Calculated properties

Within PBE+U, orthorhombic Gd$_{2}$Pt$_{2}$In (space group Pbam) is found to have a volume of the unit cell (20 atoms) of 469.6 Å³.
CoPd2Ge5Sb3 (space group P1) was studied in PET-OMat-S (machine-learned potential), where its volume of the unit cell equals 226.4 Å³, its number of formula units Z equals 1 and its volume per atom equals 20.58 Å³.
SnTaS2Se2 (space group P3m1) was studied in PBE+D3(BJ), where its volume of the unit cell equals 128.4 Å³, its number of atoms in the cell equals 6 and its volume per atom equals 21.40 Å³.
orthorhombic Ga$_{2}$B$_{3}$N$_{4}$As (space group Imm2) was studied in PBEsol, where its volume of the unit cell equals 187.6 Å³, its number of atoms in the cell equals 20 and its volume per atom equals 9.379 Å³.
Within PBEsol, B-tantalum pentoxide (space group C2/c) is found to have a volume of the unit cell of 336.0 Å³ and a number of formula units Z of 4.
cubic Cd$_{3}$HgSe$_{4}$ (space group P$\bar{4}$3m) was studied in LDA, where its volume of the unit cell equals 221.5 Å³ and its number of formula units Z equals 1.
hexagonal MnScO$_{3}$ (space group P6$_{3}$cm) was studied in r²SCAN+U, where its volume of the unit cell equals 330.0 Å³, its number of atoms in the cell equals 30 and its volume per atom equals 11.00 Å³.
monoclinic K$_{3}$Ho(PO$_{4}$)$_{2}$ (space group P2$_{1}$/m) was studied in r²SCAN, where its volume of the unit cell equals 385.0 Å³ and its number of atoms in the cell equals 28.
CsScW2O8 (space group P-3m1) was studied in r²SCAN, where its volume of the unit cell equals 240.4 Å³ and its number of formula units Z equals 1.
Within r²SCAN+rVV10, tetragonal Na$_{2}$HgO$_{2}$ (space group I4/mmm) is found to have a volume of the unit cell (Z = 2) of 149.5 Å³ and a volume per atom of 14.95 Å³.
Within r²SCAN+U, SnV3O8 (space group P1) is found to have a volume of the unit cell (Z = 1) of 124.2 Å³.
Within LDA, cubic plutonium monosilicide (PuSi) (space group F$\bar{4}$3m) (remark: not the ground state) is found to have a volume of the unit cell of 241.9 Å³ and a number of atoms in the cell of 8.
Within r²SCAN, rhombohedral AgInSn (space group R3m) is found to have a volume of the unit cell (hexagonal axes) of 209.5 Å³ and a number of formula units Z of 3.
Within r²SCAN+rVV10, MgGa2O4 (space group Cmcm) is found to have a volume of the unit cell (Z = 4) of 260.5 Å³.
tetragonal Na$_{2}$Zn$_{2}$SbAs (space group P$\bar{4}$m2) was studied in SevenNet-l3i5 (machine-learned potential), where its volume of the unit cell equals 140.2 Å³ and its number of atoms in the cell equals 6.
Within r²SCAN+rVV10, orthorhombic CuInTiTe$_{3}$ (space group Cmcm) is found to have a volume of the unit cell (24 atoms) of 606.5 Å³.
Within r²SCAN, tetragonal Rh$_{2}$IrPtAl$_{4}$ (space group P4/mmm) is found to have a volume of the unit cell of 108.4 Å³ and a number of formula units Z of 1.
cubic perovskite strontium lithium hydride was studied in PBEsol, where its volume of the unit cell equals 52.83 Å³ and its number of atoms in the cell equals 5.
orthorhombic TlIn$_{4}$IBr$_{4}$ (space group Imm2) was studied in r²SCAN, where its volume of the unit cell (Z = 2) equals 755.4 Å³.
galena (PbS) (space group Fm-3m) was studied in r²SCAN+rVV10, at 300 K with vibrations, where its volume of the unit cell (8 atoms) equals 214.1 Å³.
Tl4SnSe8 (space group R3m) was studied in PET-MAD-S 1.6 (machine-learned potential), where its volume of the unit cell (hexagonal axes, 39 atoms) equals 1133 Å³.
Within r²SCAN, tetragonal ScZr$_{2}$Ni$_{2}$ (space group P4/mbm) is found to have a volume of the unit cell of 176.8 Å³ and a number of formula units Z of 2.
Within PBE, orthorhombic Mo$_{3}$O$_{5}$F (space group Pmn2$_{1}$) is found to have a volume of the unit cell of 205.2 Å³, a number of atoms in the cell of 18 and a volume per atom of 11.40 Å³.
cubic perovskite CaFeO3 (space group Pm-3m) was studied in PET-OMat-S (machine-learned potential), where its volume of the unit cell (5 atoms) equals 56.07 Å³ and its volume per atom equals 11.21 Å³.